compound & space group & theory & Sommerfeld coefficient γ in r2SCAN [mJ/(mol K²)] \\
\hline
Ga₃Cu₇Li₂ & I4/mmm & r²SCAN with the coupling to phonons & 10.22 \\